compound	symmetry	method	result
LaAgZnAl2	I-4m2	r2SCAN	unit-cell volume 208.5 Å³; number of atoms in the cell 10
KAs2BrCl6	Cmcm	r²SCAN+rVV10	unit-cell volume (40 atoms) 1281 Å³
orthorhombic UB2C	-	r2SCAN	unit-cell volume (Z = 2) 88.40 Å³
calcium nitride (Ca3N2)	C2/m	r2SCAN	unit-cell volume 517.7 Å³; number of atoms in the cell 30
HfSSe	Cm	MACE-MPA-0+D3(BJ) (machine-learned potential)	unit-cell volume (Z = 6) 408.8 Å³; volume per atom 22.71 Å³
Rb2S2O3·H2O	C2/m	r2SCAN	unit-cell volume 659.6 Å³; number of atoms in the cell 40
ScAu4	I4/m	PBEsol	unit-cell volume 172.2 Å³; number of formula units Z 2
MgIn10Se10S6	R3m	r²SCAN+rVV10	unit-cell volume (hexagonal axes, Z = 3) 2070 Å³
LaMg8Ag4	I4/mmm	r2SCAN	unit-cell volume 550.4 Å³; number of formula units Z 2
SrCaPb2Te4	Imma	PBEsol	unit-cell volume 1084 Å³; number of atoms in the cell 32
Hf2Si2PCl	P4mm	PBEsol	unit-cell volume (6 atoms) 99.33 Å³
silver indium telluride (AgInTe2)	P21	r2SCAN	unit-cell volume 548.1 Å³; number of atoms in the cell 16
YGaAl	C2/m	r2SCAN	unit-cell volume (12 atoms) 246.4 Å³; volume per atom 20.53 Å³
VZn3	Pm-3m	WC	unit-cell volume (4 atoms) 53.54 Å³; volume per atom 13.38 Å³
PbBe3S3Se	Pmm2	mBEEF	unit-cell volume 151.5 Å³; number of formula units Z 1
CaPdCuZn	R3m	r²SCAN+D3(BJ)	unit-cell volume (hexagonal axes) 226.5 Å³; number of formula units Z 3